Computed values

BaS2H2 (space group Pnma)
functional: DFT-HSE06
calculated VBM–CBM gap: 4.46 eV

Co5In2Ni intermetallic (space group R3m), biaxially strained by +1% in the (10-10) plane
functional: DFT-HSE06
electronic density of states near the Fermi level (within about 0.2 eV): 0.244 states/eV per atom
spin polarization ratio near the Fermi energy: -19.88 %
maximum site-projected spin moment: 2.343 Bohr magnetons

La2PS (space group P4/mmm)
functional: r²SCAN+rVV10
C_abs/V of a small sphere in water (400–700 nm): 11 μm²/μm³
C_abs/V of a small sphere in water (700–1350 nm): 23 μm²/μm³

Ir3Ti3Si2Ge (space group P-6)
functional: DFT-PBEsol
enthalpy of formation: -0.92 eV/atom

SrCa2LaCu intermetallic (space group P4/mmm)
functional: DFT-r2SCAN
ε′(633 nm): -7.8
imaginary permittivity ε″ at 633 nm: 9.6

ordered Si0.5Sn0.5 (space group P63mc), biaxially strained by +2% in the (0001) plane
functional: DFT-HSE06
cell volume per atom: 28.0 A^3/atom

Mg2ZrCo9 intermetallic (space group R-3m)
functional: DFT-r2SCAN
spontaneous magnetization: 1.03 T
spin polarization P at the Fermi energy: -56 %

Sn3SbF9 (space group Pbcm)
functional: DFT-r2SCAN
bulk modulus: 17 GPa